DFT results

Compound & Space group & Functional & Remark & Result \\
\hline
BiSbO3 & P2_1/m, monoclinic & r2SCAN+rVV10 & - & magnetic moment per formula unit 0.00 μB \\
CaMg5Bi3 & P6_3/mmc, hexagonal & r²SCAN & - & total spin moment 0.00 μB/formula unit \\
CsCuGeTe3 & C222_1, orthorhombic & r2SCAN+rVV10 & - & net moment per formula unit 0.00 μB \\
Bi3Fe3S8 & R-3m, rhombohedral & GGA-PBE & another spin order may be lower & net moment per formula unit 12.86 μB \\
tetragonal Nb4N3 & - & r2SCAN+rVV10 & - & net moment per formula unit 0.00 μB \\
CsRbAgIn3Te6 & C2/c, monoclinic & r²SCAN & - & total spin moment 0.00 μB per formula unit \\
CuSn2Sb3 & Cc, monoclinic & r2SCAN+rVV10 & - & magnetic moment 0.00 μB per formula unit \\
SrFe2Ge2 & I4/mmm, tetragonal & GGA-PBE & - & total magnetic moment 0.00 μB per formula unit \\
LiRu & P-3m1, trigonal & r²SCAN & - & magnetic moment 0.00 μB per formula unit \\
SrMg4Sn4 & P4/mmm & r²SCAN & - & magnetic moment 0.00 μB/formula unit \\
PtIn31Te16Se32 & Cm & r2SCAN+rVV10 & the magnetic order is undecided & total magnetic moment per formula unit 1.00 μB \\
ZrNb5C5 & C2/m & GGA-PBEsol & - & total spin moment 0.00 μB/formula unit \\
InGaTe2 & P6_3mc, hexagonal & HSE & - & net moment per formula unit 0.00 μB \\
ScWB4 & Pbam, orthorhombic & r²SCAN & - & total magnetic moment 0.00 μB per formula unit \\
HfWMn4 & F-43m, cubic & r²SCAN & - & net magnetic moment per formula unit 0.00 μB \\
Ta5Mo2 & I4/mmm & r²SCAN & - & total magnetic moment 0.00 μB/formula unit \\
tolbachite (CuCl2) & C2/m & B3LYP & it relaxed far from the starting structure; in its own antiferromagnetic order & net moment 0.00 μB/formula unit \\
RbReCl6 & R-3, rhombohedral & PBEsol+SOC & - & total spin moment 1.85 μB/formula unit \\
lutetium oxide & R-3c, rhombohedral & r²SCAN & - & total spin moment 0.00 μB per formula unit \\
Ag16Mg7PtSi8Se32 & P-42m, tetragonal & HSEsol & - & net moment 0.00 μB/formula unit \\
rock salt rubidium hydride & - & HSE & - & total spin moment 0.00 μB/formula unit \\
ferrous chloride & R-3m, rhombohedral & vdW-DF2 & other calculations of this phase find no net moment & total magnetic moment 4.00 μB per formula unit \\
MgAuF7 & Imma & r²SCAN & - & net moment 0.00 μB/formula unit \\
Ta2VO6 & P42/mnm & r2SCAN+rVV10 & - & total magnetic moment 0.00 μB/formula unit \\
CaGd2Al4SiO12 & I4_1/acd, tetragonal & r²SCAN & the magnetic order is undecided & net moment per formula unit 0.00 μB \\
orthorhombic sodium hydroxide & - & PBE0 & - & net magnetic moment 0.00 μB/formula unit \\
Nb2BSb & P6_3/mmc, hexagonal & r²SCAN & - & magnetic moment per formula unit 0.00 μB \\
IrPtSnSiSb & P4/nmm & r2SCAN+rVV10 & - & magnetic moment 0.00 μB per formula unit \\
CuTa15Si6N24 & P-62m, hexagonal & r²SCAN & - & net moment per formula unit 0.00 μB \\
Ca2Ni3RuAs4 & P-4m2, tetragonal & r²SCAN & - & net magnetic moment 0.67 μB/formula unit \\
K3OsNb2O6(BO3)2 & Pmm2 & r²SCAN & - & net moment 0.00 μB per formula unit \\
Cr2RuIr5 & I4/mmm, tetragonal & WC & another spin order may be lower & total spin moment 1.94 μB/formula unit \\